Computed values

Task: estimate the PET-OMat-S (machine-learned potential) result for Pb2SeTe (P3m1).
Answer: cell volume 163.7 Å³, number of formula units Z 1 and volume per atom 40.92 Å³

Q: What does r2SCAN+rVV10 give for Sr13Pd2 (P-1, No. 2)?
A: The volume of the conventional unit cell is 734.7 Å³, the number of atoms in the cell is 15 and the volume per atom is 48.98 Å³.

Q: What does PET-MAD-S 1.6 (machine-learned potential) give for CaMg3CuSe5 (Imm2)?
A: The unit cell volume is 420.7 Å³ and the number of atoms in the cell is 20.

Q: What does DFT (PBE) give for BaSrTi2O6 (Amm2, No. 38)?
A: The unit-cell volume (20 atoms) is 256.7 Å³.

Q: What does PET-OMAD-S (machine-learned potential) give for Be3MgTe4 (P-43m, No. 215)?
A: The conventional cell volume is 198.1 Å³ and the number of atoms in the cell is 8.

Q: What does DFT (PBEsol) give for InGaN2 (R-3m, No. 166)?
A: The volume of the conventional unit cell (hexagonal axes) is 131.8 Å³, the number of formula units Z is 3 and the volume per atom is 10.98 Å³.

Q: What does DFT (LDA) give for TaNbC (P3m1, No. 156)?
A: The unit cell volume (Z = 1) is 40.39 Å³.

Task: estimate the DFT (r2SCAN) result for Er4SiTe3 (Cmmm).
Answer: unit cell volume (Z = 2) 438.7 Å³ and volume per atom 27.42 Å³

Q: What does PET-OMat-S+D3(BJ) (machine-learned potential) give for Cu2ZnZrS4 (Pmn21)?
A: The volume of the unit cell is 311.2 Å³ and the number of formula units Z is 2.

Task: estimate the r2SCAN+rVV10 result for YSb3Te6 (R3m).
Answer: unit-cell volume (hexagonal axes) 993.0 Å³ and number of atoms in the cell 30

Q: What does SevenNet-l3i5 (machine-learned potential) give for SrIrZn2 (R3m, No. 160)?
A: The unit-cell volume (hexagonal axes) is 271.2 Å³ and the number of formula units Z is 3.

Task: estimate the PET-MAD-S 1.6 (machine-learned potential) result for SrPb2SiCl2 (C2/m, No. 12).
Answer: volume of the conventional unit cell 386.3 Å³, number of formula units Z 2 and volume per atom 32.19 Å³